Calculations on CaZnBi in #139 with hybrid DFT (HSE06) yield a lowest ω_opt(Γ) (< 0 if imaginary) of -59.36 cm⁻¹.
With Boltzmann equation in the hybrid HSE06, with Al's mass set to 114.8, we obtain for Al4SnO8 in #12 (temperature: 300, mass of: Al, mass: 114.8) an off-diagonal share of the phonon thermal conductivity at 300 K in an HSE06 BTE calculation with the mass of one atomic species changed of 1.78 %, a relative contribution of four-phonon processes to the scattering of heat-carrying modes at 300 K, from the HSE06 Boltzmann transport equation with the atomic mass of one element modified of 4.1 %, a κ_L-weighted median phonon MFP at 300 K (HSE06 BTE, one element's atomic mass modified) of 61.7 nm, an a-axis phonon thermal conductivity κ_ph at T = 300 K from HSE06 Boltzmann transport with one element's mass artificially changed of 11.05 W m⁻¹ K⁻¹, a b-axis lattice thermal conductivity κ_lat at 300 K with mass substitution on one element (HSE06, phonon BTE) of 23.97 W m⁻¹ K⁻¹ and a κ_ph parallel to c at 300 K from the Peierls–Boltzmann equation at the HSE06 level, with one element assigned a different mass of 14.65 W m⁻¹ K⁻¹.
With DFT-PBEsol, we obtain for BaSrLa4Ca2O10 in #97 a mean atomic volume of 16.1 Å3/atom.
With r²SCAN+rVV10, we obtain for the 119Sn Mössbauer parameters of Sn2Bi2Po5 in #164 a tin isomer shift referenced to SnO2 or CaSnO3 of 3.38 mm/s, a tin quadrupole splitting Δ of -0.01 mm/s, a V_zz at the Sn nucleus of 0.176 ×10²¹ V/m² and a Sn-site field-gradient asymmetry parameter of 0.00.